Calculated properties

Compound, Space group, Theory, Result
C26H24CoN2O12, P-1, r2SCAN+rVV10, electron mass 5° off the [1−1−1] direction 3.1 mₑ; electron effective mass in a direction tilted 23 degrees from the a axis 23 mₑ
Sn2SeS, Pmc21, r2SCAN+rVV10, electron effective mass along a 0.19 mₑ; m_e* along b 0.22 mₑ; effective electron mass in the c direction 0.58 mₑ